Simulation summary

[DFT (r2SCAN)] hexagonal InAg5Mg3 [P63/mcm]: colour CIELAB (L*) = 89, colour CIELAB (a*) = 0.00, colour CIELAB (b*) = 0.00, colour CIELAB (C*) = 0.00
[DFT (r2SCAN)] cubic ZnAgCuTi [F-43m]: colour CIELAB (L*) = 70, colour CIELAB (a*) = 7, colour CIELAB (b*) = 3, colour CIELAB (C*) = 8